Within DFT (r2SCAN), Sc2HfTi3N6 [C2/m] is found to have an electric field gradient Vzz at Sc of -0.22 ×10²¹ V/m², a Sc-site field-gradient asymmetry parameter of 0.23, a size of the Sc NMR quadrupolar coupling CQ of 1.15 MHz, a highest NQR transition frequency for Sc of 0.245 MHz, an electric field gradient Vzz at Hf of -0.86 ×10²¹ V/m² and a Hf-site field-gradient asymmetry parameter of 0.52.